Calculated properties

Crystal & Symmetry & Method & Result \\
\hline
Zr2AlSi & Amm2 & r2SCAN meta-GGA & interband ε2 (0.5 eV) 31; interband ε2 (0.75 eV) 22; interband ε2 (1 eV) 18; interband ε2 (1.25 eV) 19; interband ε2 (1.5 eV) 21; interband ε2 (2 eV) 17 \\
AlAuCa$_4$ & P2$_1$/m & r2SCAN meta-GGA & interband ε2 (0.5 eV) 77; interband ε2 (0.75 eV) 46; interband ε2 (1 eV) 29; interband ε2 (1.25 eV) 22; interband ε2 (1.5 eV) 19; interband ε2 (2 eV) 11 \\
Mn$_2$Cr$_3$V$_3$ & Pmmm & r2SCAN meta-GGA & interband ε2 (3 eV) 25; interband ε2 (5 eV) 12 \\
Y5Mg2Ni2 & Cmce & r2SCAN meta-GGA & interband ε2 (3 eV) 9.9; interband ε2 (5 eV) 4.0 \\
MgZrCoRh & F-43m & r2SCAN meta-GGA & interband ε2 (3 eV) 16; interband ε2 (5 eV) 9.4 \\
SnPd$_5$P & P4/mmm & r2SCAN meta-GGA & interband ε2 (3 eV) 11; interband ε2 (5 eV) 6.2 \\
SrYMg2Au4 & R-3m & r2SCAN meta-GGA & interband ε2 (3 eV) 5.9; interband ε2 (5 eV) 4.6 \\
Sc4RhGe8 & Pmm2 & r2SCAN meta-GGA & interband ε2 (3 eV) 16; interband ε2 (5 eV) 9.1 \\
Au$_2$Ca$_3$ & P4/mbm & r2SCAN meta-GGA & interband ε2 (0.5 eV) 62; interband ε2 (0.75 eV) 46; interband ε2 (1 eV) 35; interband ε2 (1.25 eV) 29; interband ε2 (1.5 eV) 19; interband ε2 (2 eV) 9.1 \\
ScCu$_6$O$_8$Cl & Fm$\bar{3}$m & r2SCAN meta-GGA & interband ε2 (3 eV) 5.1; interband ε2 (5 eV) 1.4 \\
Ga$_5$Cu$_2$Sc$_5$ & C2/m & r2SCAN meta-GGA & interband ε2 (3 eV) 11; interband ε2 (5 eV) 11 \\
L12 Pt$_3$Ti & Pm$\bar{3}$m & r2SCAN meta-GGA & interband ε2 (0.5 eV) 18; interband ε2 (0.75 eV) 33; interband ε2 (1 eV) 39; interband ε2 (1.25 eV) 30; interband ε2 (1.5 eV) 28; interband ε2 (2 eV) 46 \\